{"formula": "BaGaAsO", "sg": "P63mc", "case": "holes", "xc": "HSE06 + spin-orbit coupling", "absolute Seebeck coefficient S(T = 900 K) at doping level N = 1e+18 cm⁻³ [uV/K]": 615, "absolute Seebeck coefficient S(T = 900 K) at doping level N = 1e+19 cm⁻³ [uV/K]": 419, "absolute Seebeck coefficient S(T = 900 K) at doping level N = 1e+20 cm⁻³ [uV/K]": 240, "absolute Seebeck coefficient S(T = 900 K) at doping level N = 1e+21 cm⁻³ [uV/K]": 102}
{"formula": "Mn3FeNi2", "sg": "P4/mmm", "case": "(110) face, film 4.0 angstroms in thickness", "xc": "PBEsol", "density of states within about 0.2 eV of the Fermi energy [states/eV per atom]": 0.766, "degree of spin polarisation around E_F [%]": -20.36, "largest atomic spin magnetic moment [μB]": 3.649}
{"formula": "YB2C2", "sg": "P4/mbm", "xc": "r²SCAN", "volumetric mass density [g/cm3]": 4.38, "ΔE vs. competing phases [meV/atom]": -48, "cohesive energy [eV atom⁻¹]": 6.88, "Fermi-level density of states [per eV per atom]": 0.18}
{"formula": "Y2MoO5", "sg": "Pnma", "xc": "HSE06", "high-frequency dielectric constant ε_∞": 4.94, "index of refraction": 2.22, "double refraction": 0.069, "below-bandgap Fresnel reflectance": 0.144, "clamped-ion polarisability [Å³ per formula unit]": 12.3}
{"formula": "Y3Rh2AuZn3", "sg": "P-62m", "xc": "r²SCAN", "elastic stiffness constant C11 [GPa]": 145, "elastic stiffness constant C12 [GPa]": 76.9, "elastic stiffness constant C13 [GPa]": 83.0, "elastic stiffness constant C33 [GPa]": 136, "elastic stiffness constant C44 [GPa]": 43.3}
{"formula": "ordered CaGa0.5Al0.5", "sg": "Cmcm", "xc": "AM05", "density of states within about 0.4 eV of the Fermi energy [states/eV per atom]": 0.618}
{"formula": "SnP2O7", "sg": "P-1", "xc": "r²SCAN", "elastic stiffness constant C44 [GPa]": 26.8, "elastic stiffness constant C55 [GPa]": 37.0, "elastic stiffness constant C66 [GPa]": 51.4, "elastic stiffness constant C14 [GPa]": 22.7, "elastic stiffness constant C15 [GPa]": -4.0, "elastic stiffness constant C16 [GPa]": 2.4}
{"formula": "Rb2K6Hg3O", "sg": "C2/m", "xc": "r²SCAN", "mean Bader charge on rubidium atoms [e]": 0.50, "mean Bader charge on potassium atoms [e]": 0.61, "mean Bader charge on mercury atoms [e]": -1.04, "mean Bader charge on oxygen atoms [e]": -1.53}
{"formula": "NbVSb4", "sg": "Cm", "xc": "r²SCAN", "density of states at the Fermi level with spin-orbit coupling [per eV per atom]": 0.16}
{"formula": "Y2MnCu4As3", "sg": "P-4m2", "xc": "SevenNet-l3i5 (machine-learned potential)", "G_VRH [GPa]": 28.68, "E_Hill [GPa]": 78.24, "C11 [GPa]": 135.2, "C12 [GPa]": 68.51, "C13 [GPa]": 77.42, "C33 [GPa]": 149.1}
{"formula": "Ag2ZnGa3", "sg": "Pmm2", "xc": "r²SCAN", "silver 4d density of states at the Fermi energy per eV per silver atom": 0.059, "zinc 3d density of states at the Fermi energy per eV per zinc atom": 0.008, "gallium 4s density of states at the Fermi energy per eV per gallium atom": 0.10, "gallium 4p density of states at the Fermi energy per eV per gallium atom": 0.33}
{"formula": "Ti4ZnGa3", "sg": "Fmmm", "xc": "r²SCAN", "V_zz(Ti) [×10²¹ V/m²]": 3.21, "Ti-site field-gradient asymmetry parameter": 0.01, "magnitude of C_Q(Ti) [MHz]": 19.2, "highest ν_NQR(Ti) [MHz]": 4.10, "V_zz(Zn) [×10²¹ V/m²]": -5.01, "Zn-site field-gradient asymmetry parameter": 0.02}
{"formula": "Tl5FeCl8", "sg": "F-43m", "xc": "r2SCAN+U+rVV10", "Fe spin moment magnitude (with SOC) [μB]": 3.88}
{"formula": "HfZr2In", "sg": "P4/mmm", "xc": "r²SCAN", "free-carrier plasma frequency [eV]": 4.45, "v_F,rms [×10⁵ m/s]": 4.45, "bulk resistivity × electron mean free path [×10⁻¹⁶ Ω m²]": 12.1, "minimum plasma energy ħω_p [eV]": 4.32, "max. plasma freq. [eV]": 4.52, "best-axis ρλ [×10⁻¹⁶ Ω m²]": 11.0}
{"formula": "Ba2TiO4(010) on top of 4H SiC(0001)A", "xc": "r2SCAN+rVV10 with HSE06 band edges", "band offset VBM(Ba2TiO4) − VBM(SiC) [eV]": -1.99, "band offset CBM(Ba2TiO4) − CBM(SiC) [eV]": 0.636}
{"formula": "Ag2TeO4", "sg": "C2/c", "xc": "r²SCAN", "electron density-of-states effective mass [m_e]": 0.35, "N_c at 300 K [per cm³]": 5.2e+18, "energy separation to the next conduction band [eV]": 0.95, "hole effective mass m_p* [m_e]": 5.3, "hole density-of-states effective mass [m_e]": 9.0, "effective density of states at the valence band edge at 300 K [per cm³]": 6.8e+20}